Calculated properties

1. VZnP₂O₇ [P1̄]: r²SCAN+U second-order elastic constant C44 55.2 GPa, second-order elastic constant C55 43.5 GPa, second-order elastic constant C66 46.9 GPa, second-order elastic constant C14 -23.0 GPa, second-order elastic constant C15 33.9 GPa, second-order elastic constant C16 -1.3 GPa
2. AgPtY₂ [P2₁/m]: r²SCAN second-order elastic constant C11 120 GPa, second-order elastic constant C12 83.8 GPa, second-order elastic constant C13 68.0 GPa, second-order elastic constant C22 124 GPa, second-order elastic constant C23 73.6 GPa, second-order elastic constant C33 107 GPa
3. Zr₈O₂N₃ [C2/m]: r²SCAN second-order elastic constant C44 126 GPa, second-order elastic constant C55 106 GPa, second-order elastic constant C66 108 GPa, second-order elastic constant C15 13.8 GPa, second-order elastic constant C25 12.1 GPa, second-order elastic constant C35 -11.2 GPa
4. double perovskite OsInSr₂O₆: r²SCAN second-order elastic constant C44 75.5 GPa, second-order elastic constant C55 69.6 GPa, second-order elastic constant C66 74.6 GPa, second-order elastic constant C15 -4.0 GPa, second-order elastic constant C25 0.6 GPa, second-order elastic constant C35 1.0 GPa
5. TiTe2 [R-3m]: r²SCAN+rVV10 second-order elastic constant C11 76.1 GPa, second-order elastic constant C12 19.8 GPa, second-order elastic constant C13 11.2 GPa, second-order elastic constant C33 35.0 GPa, second-order elastic constant C44 6.4 GPa, second-order elastic constant C14 -0.3 GPa
6. LaInP₂O₈ [P3̄]: r²SCAN second-order elastic constant C11 85.4 GPa, second-order elastic constant C12 -1.1 GPa, second-order elastic constant C13 54.6 GPa, second-order elastic constant C33 185 GPa, second-order elastic constant C44 55.8 GPa, second-order elastic constant C14 17.2 GPa
7. ZnRh₅Ca₂P₂ [P4/mbm]: r²SCAN second-order elastic constant C11 190 GPa, second-order elastic constant C12 109 GPa, second-order elastic constant C13 102 GPa, second-order elastic constant C33 244 GPa, second-order elastic constant C44 66.7 GPa, second-order elastic constant C66 71.2 GPa
8. ZrTi4In [Cmmm]: r²SCAN second-order elastic constant C11 120 GPa, second-order elastic constant C12 88.7 GPa, second-order elastic constant C13 83.8 GPa, second-order elastic constant C22 121 GPa, second-order elastic constant C23 95.0 GPa, second-order elastic constant C33 129 GPa
9. ternary skutterudite Ge3Ir2S3 [R-3]: r²SCAN second-order elastic constant C11 246 GPa, second-order elastic constant C12 73.7 GPa, second-order elastic constant C13 79.6 GPa, second-order elastic constant C33 249 GPa, second-order elastic constant C44 91.4 GPa, second-order elastic constant C14 7.0 GPa
10. C₁₀H₁₃NO₆ [P1]: r²SCAN+rVV10 second-order elastic constant C44 4.3 GPa, second-order elastic constant C55 5.0 GPa, second-order elastic constant C66 10.4 GPa, second-order elastic constant C14 1.2 GPa, second-order elastic constant C15 -0.9 GPa, second-order elastic constant C16 0.3 GPa
11. Sn₃Sr₁₄P₁₂ [R3]: r²SCAN+rVV10 second-order elastic constant C11 88.4 GPa, second-order elastic constant C12 28.4 GPa, second-order elastic constant C13 29.4 GPa, second-order elastic constant C33 67.4 GPa, second-order elastic constant C44 31.7 GPa, second-order elastic constant C14 2.4 GPa
12. PdBi [P21/c]: r²SCAN second-order elastic constant C46 -5.0 GPa
13. Hg₃MgTe₄ [P4̄3m]: r²SCAN+rVV10 and r²SCAN second-order elastic constant C11 51.9 GPa, second-order elastic constant C12 37.0 GPa, second-order elastic constant C44 19.0 GPa
14. Ti₅CaSr₂Ba₂O₁₅ [Pm]: r²SCAN second-order elastic constant C11 241 GPa, second-order elastic constant C12 110 GPa, second-order elastic constant C13 84.0 GPa, second-order elastic constant C22 238 GPa, second-order elastic constant C23 104 GPa, second-order elastic constant C33 180 GPa
15. MnMgP₂O₇ [P1̄]: r²SCAN+U second-order elastic constant C24 -27.7 GPa, second-order elastic constant C25 5.5 GPa, second-order elastic constant C26 -10.5 GPa, second-order elastic constant C34 -45.4 GPa, second-order elastic constant C35 14.2 GPa, second-order elastic constant C36 -17.8 GPa
16. Be2PN3 [Cmc21]: r²SCAN second-order elastic constant C11 507 GPa, second-order elastic constant C12 104 GPa, second-order elastic constant C13 68.8 GPa, second-order elastic constant C22 501 GPa, second-order elastic constant C23 72.0 GPa, second-order elastic constant C33 586 GPa
17. Al₅Co₆Si [Cmmm]: r²SCAN second-order elastic constant C11 385 GPa, second-order elastic constant C12 60.4 GPa, second-order elastic constant C13 121 GPa, second-order elastic constant C22 383 GPa, second-order elastic constant C23 120 GPa, second-order elastic constant C33 368 GPa
18. IrCoYSi₂ [I4̄m2]: r²SCAN second-order elastic constant C11 300 GPa, second-order elastic constant C12 124 GPa, second-order elastic constant C13 102 GPa, second-order elastic constant C33 284 GPa, second-order elastic constant C44 114 GPa, second-order elastic constant C66 133 GPa
19. Ni₈Mg₂YLa [R3m]: r²SCAN second-order elastic constant C11 205 GPa, second-order elastic constant C12 89.3 GPa, second-order elastic constant C13 83.4 GPa, second-order elastic constant C33 205 GPa, second-order elastic constant C44 50.9 GPa, second-order elastic constant C14 -9.6 GPa
20. KNO₂ [P2₁/c]: r²SCAN second-order elastic constant C44 5.3 GPa, second-order elastic constant C55 5.8 GPa, second-order elastic constant C66 16.2 GPa, second-order elastic constant C15 3.4 GPa, second-order elastic constant C25 -0.2 GPa, second-order elastic constant C35 6.9 GPa
21. Au₅Si [P1]: r²SCAN second-order elastic constant C24 -7.5 GPa, second-order elastic constant C25 0.6 GPa, second-order elastic constant C26 6.9 GPa, second-order elastic constant C34 -11.8 GPa, second-order elastic constant C35 6.2 GPa, second-order elastic constant C36 5.5 GPa
22. In₄Mg₂Ca [I4/mmm]: r²SCAN second-order elastic constant C11 53.4 GPa, second-order elastic constant C12 50.0 GPa, second-order elastic constant C13 31.0 GPa, second-order elastic constant C33 64.8 GPa, second-order elastic constant C44 10.7 GPa, second-order elastic constant C66 12.3 GPa
23. AuCo₂Ge₄ [R3̄m]: r²SCAN second-order elastic constant C11 194 GPa, second-order elastic constant C12 119 GPa, second-order elastic constant C13 79.5 GPa, second-order elastic constant C33 273 GPa, second-order elastic constant C44 41.8 GPa, second-order elastic constant C14 -4.2 GPa
24. HfZrIr2Sb2 [Pm]: r²SCAN second-order elastic constant C11 271 GPa, second-order elastic constant C12 108 GPa, second-order elastic constant C13 117 GPa, second-order elastic constant C22 271 GPa, second-order elastic constant C23 117 GPa, second-order elastic constant C33 262 GPa